First-principles data

CuPtPS2 [Cmc21]
functional: DFT (PBEsol)
volume of the unit cell: 324.9 Å³
number of atoms in the cell: 20

Zr3O [R32]
functional: DFT (PBEsol)
volume of the unit cell (hexagonal axes): 850.8 Å³
number of atoms in the cell: 48

Al5InN6 [P3m1]
functional: PET-OMAD-S (machine-learned potential)
volume of the unit cell (12 atoms): 135.1 Å³

SnZnGePAs [P1]
functional: DFT (PBEsol)
volume of the unit cell (Z = 1): 107.3 Å³

VOF [P41212]
functional: DFT (PBEsol)
volume of the unit cell: 128.5 Å³
number of formula units Z: 4

AgCo [P-6m2]
functional: DFT (PBE)
volume of the unit cell: 29.23 Å³
number of formula units Z: 1

CoP3 [Im-3]
functional: PBE+U
volume of the unit cell (Z = 8): 461.8 Å³

SnSiO4 [I-4]
functional: MACE-MPA-0+D3(BJ) (machine-learned potential)
volume of the unit cell (12 atoms): 213.1 Å³

LuSc3In2N6 [P3m1]
functional: SOGGA
volume of the unit cell: 142.8 Å³
number of formula units Z: 1

Li2B3H11 [Pmn21]
functional: r2SCAN meta-GGA
volume of the unit cell (Z = 2): 289.3 Å³

ZrSc2N3 [Immm]
functional: DFT (PBEsol)
volume of the unit cell (12 atoms): 136.0 Å³
volume per atom: 11.33 Å³

TeO3 [Pnma]
functional: MACE-MPA-0 (machine-learned potential)
volume of the unit cell (Z = 4): 197.2 Å³

V2W [Fd-3m]
functional: optB86b-vdW
volume of the unit cell (24 atoms): 335.7 Å³

Pd2NiTi [F222]
functional: EAM (force field)
volume of the unit cell: 236.9 Å³
number of atoms in the cell: 16

TaMn2Fe6 [R-3]
functional: r2SCAN meta-GGA
volume of the unit cell (hexagonal axes, Z = 3): 348.8 Å³
volume per atom: 12.92 Å³

Cd3S2Se [P3m1]
functional: Stillinger-Weber (force field)
volume of the unit cell (12 atoms): 309.1 Å³